At the DFT-r2SCAN level, HfMg2Ni9 in R-3m, #166 shows an electric field gradient (EFG) Vzz at magnesium nuclei of 0.11 ×10²¹ V/m², a (Vxx − Vyy)/Vzz at the Mg site of 0.00, a Mg quadrupolar coupling constant CQ (absolute value) of 0.520 MHz, a maximum magnesium nuclear quadrupole resonance (NQR) frequency of 0.156 MHz, an electric field gradient (EFG) Vzz at hafnium nuclei of 22.5 ×10²¹ V/m² and a (Vxx − Vyy)/Vzz at the Hf site of 0.00. According to DFT-r2SCAN, AsGe5Ir4Sr in I222, #23 (no spin) has a cell volume per atom of 18 Å³/atom. At the r2SCAN+rVV10 level, tungsten disilicide (001)/sodium bromide (100) shows a minimum interfacial distance of 2.79 Å and an interface dipole of 0.71 eV. At the DFT-r2SCAN level, Li5O5Pu in C2/m, #12 shows a hole effective mass at 2 degrees from the crystallographic c direction of 10 m0, a hole mass along the b-axis of 27 m0 and a mh at 2° to the (100) plane normal of 30 m0. According to DFT-HSE06, Li2PuRb2Se4 in C2/m, #12 has a theoretical smallest direct gap of 1.65 eV. According to r2SCAN+U, F2O4V3 in P-1, #2 has an effective mass of electrons at an angle of 8° to the crystallographic c axis of 1.5 m0, an effective mass of electrons at an angle of 15° to [1−10] of 4.4 m0 and an effective mass of electrons at an angle of 22° to [110] of 7.0 m0. According to evGW0@r2SCAN, Br5K3Na2 in C2/m, #12 has a theoretical energy gap of 7.2 eV. At the HSE06 with spin–orbit coupling level, conduction electrons in Ag2GeHgTe4 in I-4, #82 shows a maximum PF/τ at room temperature of 3.3 ×10¹⁰ W/(m K² s), a maximum PF/τ at 600 K of 11 ×10¹⁰ W/(m K² s) and a maximum PF/τ at 900 K of 21 ×10¹⁰ W/(m K² s).